r²SCAN+rVV10 run on Ag(001)/lithium metasilicate-type Li2SiO3(100) stack (remark: this method failed a lab check: a work of adhesion's change between two substrates) finished: work of separation (WoS) = 0.46 J/m^2, adhesion energy Wad (capped at twice the metal's surface energy) = 0.46 J/m^2, equilibrium contact angle = 130 degrees
r²SCAN+rVV10 run on Mo2C(010)/Ca2GeO4(100) (remark: this method failed a lab check: work of separation) finished: work of interfacial separation = 1.31 J/m^2
r²SCAN+rVV10 run on cubic TaN(100)/ZrTe2(0001) finished: work of interfacial separation = 1.08 J/m^2, d_min (film–substrate) = 2.95 angstrom, ΔΦ (TaN relative to ZrTe2) = -1.73 eV
r²SCAN+rVV10 run on β-W(111)/NbAu2(10-10) finished: work of interfacial separation = 5.60 J/m^2, d_min (film–substrate) = 2.52 angstrom, ΔΦ (W relative to NbAu2) = -0.0515 eV
r²SCAN+rVV10 run on TiSi2(010) [Fddd]/Al(111) finished: work of interfacial separation = 2.53 J/m^2, d_min (film–substrate) = 2.49 angstrom, ΔΦ (TiSi2 relative to Al) = 0.471 eV
r²SCAN+rVV10 run on In(101)/MoSi-terminated W5Si3-type Mo5Si3(110) stack finished: work of separation (WoS) = 2.46 J/m^2, adhesion energy Wad (capped at twice the metal's surface energy) = 1.03 J/m^2, equilibrium contact angle = 0 degrees, interfacial separation = 2.14 angstrom